Simulation summary

* BeCuLiSiO4 (I-4): r²SCAN+rVV10 unit-cell volume 146.2 Å³, number of atoms in the cell 16
* tetragonal Mo2B (I4/mcm): r2SCAN meta-GGA unit-cell volume (12 atoms) 146.2 Å³, volume per atom 12.18 Å³